Calculated properties

At the LAK level, cubic thorium oxide shows a cell volume of 180.7 Å³ and a number of formula units Z of 4. At the PET-OMAD-S (machine-learned potential) level, tellurium (Te) (No. 152) shows a cell volume (3 atoms) of 95.47 Å³. According to DFT (r2SCAN), potassium azide (KN₃) (No. 166) has a unit-cell volume (hexagonal axes) of 243.1 Å³, a number of formula units Z of 3 and a volume per atom of 20.26 Å³. According to DFT (r2SCAN), SrLaTiMoO₆ (No. 82) has a unit-cell volume (20 atoms) of 249.6 Å³. According to DFT (PBEsol), LuZrGe (lutetium zirconium germanide) (No. 129) has a unit cell volume (6 atoms) of 128.5 Å³ and a volume per atom of 21.42 Å³. According to DFT (r2SCAN), Cs₂MoOI₅ (No. 107) (remark: not the ground state) has a cell volume (Z = 2) of 775.6 Å³. According to DFT (r2SCAN), La2Al7 (P-3m1) has a unit cell volume (9 atoms) of 190.7 Å³. At the DFT (PBEsol) level, the Ba-Sr-Ag-Zn compound BaSrAg₈Zn₂ (No. 187) shows a volume of the conventional unit cell of 250.1 Å³ and a number of formula units Z of 1. At the MS2 level, SnGe₄ (tin germanide) (No. 160) shows a unit cell volume (hexagonal axes) of 757.6 Å³, a number of atoms in the cell of 30 and a volume per atom of 25.25 Å³. According to r2SCAN+rVV10, ZnAl₂SiSe₂ (No. 119) has a unit cell volume of 276.4 Å³, a number of formula units Z of 2 and a volume per atom of 23.03 Å³. At the PET-MAD-S 1.6 (machine-learned potential) level, WRu₃O₈ (tungsten ruthenium oxide) (No. 10) shows a volume of the unit cell of 128.7 Å³ and a number of formula units Z of 1. At the HSE06+D3 level, BaAg₂GeS₄ (No. 121) shows a unit cell volume of 360.6 Å³, a number of atoms in the cell of 16 and a volume per atom of 22.54 Å³.